1. Ta3S5 [P1], (01-1) face, outermost layer 5 S, subsurface 5 Ta, 5 S and Ta: r2SCAN meta-GGA WF 5.94 eV
2. GaNiHf [P-62m]: r2SCAN meta-GGA theoretical density 11.20 g/cc, signed distance to the hull of all other phases (positive above) -64 meV/atom, cohesion energy 5.29 eV atom⁻¹, total DOS at the Fermi energy 0.25 per eV per atom
3. Zn3Hf3N [Fd-3m], N 1s core electrons, reference: TiN, in space group 225: r2SCAN meta-GGA core-electron binding energy (CEBE) measured from the Fermi level 397.26 eV, core-electron binding energy shift (ΔCEBE) 0.09 eV, core-level shift excluding final-state screening -0.03 eV, screening contribution to the core-level shift 0.11 eV
4. Ga3AgPd4Sr2 [P-4m2]: r2SCAN meta-GGA modulus of rigidity (G) 16.6 GPa, modulus of elasticity 46.7 GPa, Poisson's ratio σ 0.41, theoretical density 7.52 g/cc, modulus of hydrostatic compression 84.3 GPa, universal anisotropy index A^U 1.2